Calculated properties

| formula | symmetry | functional | result |
|---|---|---|---|
| ZrNiSi | F-43m | r2SCANh | computed smallest direct gap 1.59 eV; ρ 6.12 g/cm3; energy above the convex hull of competing phases 47 meV atom⁻¹ |
| NpPu2Te6Tl3 | C2/m, No. 12 | DFT-HSE06 | computed smallest direct gap 1.39 eV |
| NaS8V5 | Cm, No. 8 | DFT-HSE06 | computed smallest direct gap 1.28 eV |
| CaCdGe2N4 | Pc, No. 7 | DFT-HSE06 | computed smallest direct gap 3.04 eV; computed E_g (with SOC) 2.73 eV |